DFT results

At the r²SCAN+U level, Ti₂NiMgO₆ (R3) shows an electron effective mass in the ab plane of 6.9 mₑ and an effective mass of electrons along the crystallographic c axis of 24 mₑ.

According to DFT-r2SCAN, Li2MgH4 (Pbam) has an effective mass of electrons along the crystallographic c axis of 0.35 mₑ, an electron effective mass along [100] of 0.54 mₑ and a me*[010] of 0.63 mₑ.

At the DFT-r2SCAN level, NbTiBa₂S₆ (R3̄m) shows an electron effective mass in the ab plane of 0.49 mₑ and an effective mass of electrons along the crystallographic c axis of 0.70 mₑ.

At the r²SCAN+U+rVV10 level, TiICl₂ (Amm2) shows an electron effective mass along [100] of 4.6 mₑ, a me*[010] of 18 mₑ and an effective mass of electrons along the crystallographic c axis of 19 mₑ.